Calculated properties

Q: What does r²SCAN give for SrAl<sub>2</sub>TeO<sub>6</sub> (C2/c) (temperature: 600 K)?
A: The κ<sub>L</sub> along a is 2.8 W/(m·K), the κ<sub>lat</sub> (b axis) is 2.5 W/(m·K) and the κ<sub>L</sub>,c is 3.3 W/(m·K).

Q: What does r²SCAN give for SrLa<sub>2</sub>O<sub>4</sub> (Fd-3m) (temperature: 300 K)?
A: The κ<sub>L</sub> is 7.9 W/(m·K), the isotope-pure lattice thermal conductivity (LTC) is 7.9 W/(m·K), the phonon thermal conductivity κ<sub>ph</sub> in grains of size 100 nm is 4.1 W/(m·K), the lattice thermal diffusivity is 4.3 mm²/s, the isochoric volumetric heat capacity is 1.86 MJ/(m³ K) and the heat-capacity-weighted anharmonic linewidth (% of frequency) is 2.6.

Task: estimate the r²SCAN result for SrZrWO6 (P-31c) (at 300 K).
Answer: κ<sub>L</sub> 3.3 W/(m·K), isotope-pure lattice thermal conductivity (LTC) 3.3 W/(m·K), phonon thermal conductivity κ<sub>ph</sub> in grains of size 100 nm 2.6 W/(m·K), lattice thermal diffusivity 1.5 mm²/s, isochoric volumetric heat capacity 2.16 MJ/(m³ K) and heat-capacity-weighted anharmonic linewidth (% of frequency) 3.0

Task: estimate the r²SCAN result for Sr2LuNbO6 (P21/c) (at 300 K).
Answer: κ<sub>L</sub> 3.0 W/(m·K), isotope-pure lattice thermal conductivity (LTC) 3.0 W/(m·K), phonon thermal conductivity κ<sub>ph</sub> in grains of size 100 nm 2.3 W/(m·K), lattice thermal diffusivity 1.2 mm²/s, isochoric volumetric heat capacity 2.47 MJ/(m³ K) and heat-capacity-weighted anharmonic linewidth (% of frequency) 3.2

Q: What does r²SCAN give for CuMnAsS<sub>4</sub> (Imma) (temperature: 300 K) (remark: metallic, and in good metals electrons carry most of the heat; the lattice part leaves out scattering by electrons, so may be too high)?
A: The κ<sub>L</sub> along a is 3.6 W/(m·K), the κ<sub>lat</sub> (b axis) is 2.9 W/(m·K) and the κ<sub>L</sub>,c is 3.3 W/(m·K).

Task: estimate the r²SCAN result for scheelite ZrGeO<sub>4</sub> (temperature: 600 K).
Answer: κ<sub>L</sub> 6.7 W/(m·K), isotope-pure lattice thermal conductivity (LTC) 6.8 W/(m·K), phonon thermal conductivity κ<sub>ph</sub> in grains of size 100 nm 5.3 W/(m·K), lattice thermal diffusivity 1.9 mm²/s, isochoric volumetric heat capacity 3.58 MJ/(m³ K) and heat-capacity-weighted anharmonic linewidth (% of frequency) 2.5

Task: estimate the r²SCAN result for Mg4Sb2O9 (P-3c1) (at 600 K).
Answer: κ<sub>L</sub> along a 5.1 W/(m·K), κ<sub>lat</sub> (b axis) 5.1 W/(m·K) and κ<sub>L</sub>,c 5.2 W/(m·K)

Task: estimate the r²SCAN result for BaHfSi₃O₉ (No. 188) (T/K = 300).
Answer: κ<sub>L</sub> along a 2.3 W/(m·K), κ<sub>lat</sub> (b axis) 2.3 W/(m·K) and κ<sub>L</sub>,c 3.7 W/(m·K)

Task: estimate the r2SCAN+U result for AlCrW<sub>2</sub>O<sub>8</sub> (P2/c) (temperature: 600 K).
Answer: κ<sub>L</sub> along a 5.2 W/(m·K), κ<sub>lat</sub> (b axis) 4.3 W/(m·K) and κ<sub>L</sub>,c 4.7 W/(m·K)

Task: estimate the r²SCAN result for BaSr<sub>2</sub>Ge<sub>3</sub>O<sub>9</sub> (P-1) (temperature: 600 K).
Answer: κ<sub>L</sub> 1.0 W/(m·K), isotope-pure lattice thermal conductivity (LTC) 1.0 W/(m·K), phonon thermal conductivity κ<sub>ph</sub> in grains of size 100 nm 0.95 W/(m·K), lattice thermal diffusivity 0.42 mm²/s, isochoric volumetric heat capacity 2.47 MJ/(m³ K) and heat-capacity-weighted anharmonic linewidth (% of frequency) 6.0

Task: estimate the r²SCAN result for MgZnHfO4 (Imma) (at 600 K).
Answer: κ<sub>L</sub> along a 5.0 W/(m·K), κ<sub>lat</sub> (b axis) 6.9 W/(m·K) and κ<sub>L</sub>,c 4.4 W/(m·K)

Q: What does r2SCAN+rVV10 give for Ba4SeS3 (Cmmm) (at 600 K)?
A: The κ<sub>L</sub> along a is 2.5 W/(m·K), the κ<sub>lat</sub> (b axis) is 2.3 W/(m·K) and the κ<sub>L</sub>,c is 2.8 W/(m·K).

Task: estimate the r2SCAN+rVV10 result for defect chalcopyrite CdGa<sub>2</sub>Te<sub>4</sub> (temperature: 600 K).
Answer: κ<sub>L</sub> along a 1.6 W/(m·K), κ<sub>lat</sub> (b axis) 1.6 W/(m·K) and κ<sub>L</sub>,c 1.8 W/(m·K)

Q: What does r²SCAN give for YO<sub>2</sub> (P-1) (temperature: 300 K)?
A: The κ<sub>L</sub> is 5.9 W/(m·K), the isotope-pure lattice thermal conductivity (LTC) is 5.9 W/(m·K), the phonon thermal conductivity κ<sub>ph</sub> in grains of size 100 nm is 4.1 W/(m·K), the lattice thermal diffusivity is 2.4 mm²/s, the isochoric volumetric heat capacity is 2.46 MJ/(m³ K) and the heat-capacity-weighted anharmonic linewidth (% of frequency) is 3.6.

Task: estimate the r²SCAN result for Ca<sub>2</sub>SiF<sub>8</sub> (C2/m) (temperature: 600 K).
Answer: κ<sub>L</sub> along a 2.0 W/(m·K), κ<sub>lat</sub> (b axis) 1.8 W/(m·K) and κ<sub>L</sub>,c 2.6 W/(m·K)

Q: What does r²SCAN give for CrN2 (P-6m2) (at 600 K)?
A: The κ<sub>L</sub> is 83 W/(m·K), the isotope-pure lattice thermal conductivity (LTC) is 85 W/(m·K), the phonon thermal conductivity κ<sub>ph</sub> in grains of size 100 nm is 48 W/(m·K), the lattice thermal diffusivity is 19 mm²/s, the isochoric volumetric heat capacity is 4.43 MJ/(m³ K) and the heat-capacity-weighted anharmonic linewidth (% of frequency) is 0.61.

Task: estimate the r²SCAN result for BaSrSi (Pnma) (temperature: 600 K).
Answer: κ<sub>L</sub> along a 0.68 W/(m·K), κ<sub>lat</sub> (b axis) 0.72 W/(m·K) and κ<sub>L</sub>,c 0.62 W/(m·K)

Task: estimate the r²SCAN result for MgZrPt<sub>2</sub>Bi<sub>2</sub> (I-42d) (temperature: 600 K) (remark: metallic, and in good metals electrons carry most of the heat; the lattice part leaves out scattering by electrons, so may be too high).
Answer: κ<sub>L</sub> 2.3 W/(m·K), isotope-pure lattice thermal conductivity (LTC) 2.3 W/(m·K), phonon thermal conductivity κ<sub>ph</sub> in grains of size 100 nm 1.6 W/(m·K), lattice thermal diffusivity 1.3 mm²/s, isochoric volumetric heat capacity 1.80 MJ/(m³ K) and heat-capacity-weighted anharmonic linewidth (% of frequency) 2.1

Q: What does r²SCAN give for Ra3In2O5Cl2 (I4/mmm) (at 300 K)?
A: The κ<sub>L</sub> along a is 2.9 W/(m·K), the κ<sub>lat</sub> (b axis) is 2.9 W/(m·K) and the κ<sub>L</sub>,c is 0.96 W/(m·K).

Task: estimate the r²SCAN result for ordered Mg<sub>0.5</sub>Cd<sub>0.5</sub>SiP<sub>2</sub> (I-4) (temperature: 300 K).
Answer: κ<sub>L</sub> 13 W/(m·K), isotope-pure lattice thermal conductivity (LTC) 14 W/(m·K), phonon thermal conductivity κ<sub>ph</sub> in grains of size 100 nm 5.1 W/(m·K), lattice thermal diffusivity 8.1 mm²/s, isochoric volumetric heat capacity 1.66 MJ/(m³ K) and heat-capacity-weighted anharmonic linewidth (% of frequency) 0.74

Task: estimate the r²SCAN result for Ca<sub>2</sub>SnO<sub>4</sub> (Pbam) (temperature: 600 K).
Answer: κ<sub>L</sub> along a 4.2 W/(m·K), κ<sub>lat</sub> (b axis) 4.3 W/(m·K) and κ<sub>L</sub>,c 7.9 W/(m·K)

Q: What does r²SCAN give for NaZr<sub>2</sub>(AsO<sub>4</sub>)<sub>3</sub> (R-3c) (temperature: 300 K)?
A: The κ<sub>L</sub> is 1.6 W/(m·K), the isotope-pure lattice thermal conductivity (LTC) is 1.6 W/(m·K), the phonon thermal conductivity κ<sub>ph</sub> in grains of size 100 nm is 1.4 W/(m·K), the lattice thermal diffusivity is 0.81 mm²/s and the isochoric volumetric heat capacity is 1.95 MJ/(m³ K).

Q: What does r2SCAN+U give for MnB<sub>2</sub>O<sub>4</sub> (C2/c) (temperature: 600 K)?
A: The κ<sub>L</sub> is 5.9 W/(m·K), the isotope-pure lattice thermal conductivity (LTC) is 6.0 W/(m·K), the phonon thermal conductivity κ<sub>ph</sub> in grains of size 100 nm is 5.1 W/(m·K), the lattice thermal diffusivity is 1.5 mm²/s, the isochoric volumetric heat capacity is 4.04 MJ/(m³ K) and the heat-capacity-weighted anharmonic linewidth (% of frequency) is 2.9.

Task: estimate the r²SCAN result for La<sub>3</sub>BiO<sub>3</sub> (C2/m) (temperature: 600 K).
Answer: κ<sub>L</sub> along a 1.0 W/(m·K), κ<sub>lat</sub> (b axis) 1.7 W/(m·K) and κ<sub>L</sub>,c 0.95 W/(m·K)

Q: What does r2SCAN+rVV10 give for AgAlSnSe4 (I-4) (at 600 K)?
A: The κ<sub>L</sub> along a is 0.90 W/(m·K), the κ<sub>lat</sub> (b axis) is 0.90 W/(m·K) and the κ<sub>L</sub>,c is 0.96 W/(m·K).

Task: estimate the r²SCAN result for Sr2YRuO6 (P21/c) (at 600 K).
Answer: κ<sub>L</sub> along a 1.7 W/(m·K), κ<sub>lat</sub> (b axis) 1.7 W/(m·K) and κ<sub>L</sub>,c 1.8 W/(m·K)

Q: What does r2SCAN+rVV10 give for Cu<sub>2</sub>CdGeTe<sub>2</sub>Se<sub>2</sub> (Fmm2) (temperature: 300 K)?
A: The κ<sub>L</sub> along a is 4.1 W/(m·K), the κ<sub>lat</sub> (b axis) is 3.9 W/(m·K) and the κ<sub>L</sub>,c is 3.1 W/(m·K).

Task: estimate the r²SCAN result for CaTaO2N (Pmc21) (at 600 K).
Answer: κ<sub>L</sub> 2.5 W/(m·K), isotope-pure lattice thermal conductivity (LTC) 2.5 W/(m·K), phonon thermal conductivity κ<sub>ph</sub> in grains of size 100 nm 2.3 W/(m·K), lattice thermal diffusivity 0.80 mm²/s, isochoric volumetric heat capacity 3.14 MJ/(m³ K) and heat-capacity-weighted anharmonic linewidth (% of frequency) 5.8

Q: What does r2SCAN+rVV10 give for BaAu<sub>2</sub>GeSe<sub>3</sub>S (P1) (temperature: 300 K)?
A: The κ<sub>L</sub> along a is 1.4 W/(m·K), the κ<sub>lat</sub> (b axis) is 0.84 W/(m·K) and the κ<sub>L</sub>,c is 0.90 W/(m·K).

Task: estimate the r²SCAN result for RbCrSe<sub>2</sub> (R3m) (temperature: 600 K).
Answer: κ<sub>L</sub> 2.1 W/(m·K), isotope-pure lattice thermal conductivity (LTC) 2.1 W/(m·K), phonon thermal conductivity κ<sub>ph</sub> in grains of size 100 nm 1.7 W/(m·K), lattice thermal diffusivity 1.3 mm²/s, isochoric volumetric heat capacity 1.64 MJ/(m³ K) and heat-capacity-weighted anharmonic linewidth (% of frequency) 3.0

Q: What does r2SCAN+rVV10 give for cinnabar (HgS) (temperature: 300 K)?
A: The κ<sub>L</sub> along a is 1.0 W/(m·K), the κ<sub>lat</sub> (b axis) is 1.0 W/(m·K) and the κ<sub>L</sub>,c is 1.6 W/(m·K).

Q: What does r2SCAN+rVV10 give for Ba<sub>2</sub>CdS<sub>3</sub> (Pnma) (temperature: 300 K)?
A: The κ<sub>L</sub> along a is 1.8 W/(m·K), the κ<sub>lat</sub> (b axis) is 2.7 W/(m·K) and the κ<sub>L</sub>,c is 1.5 W/(m·K).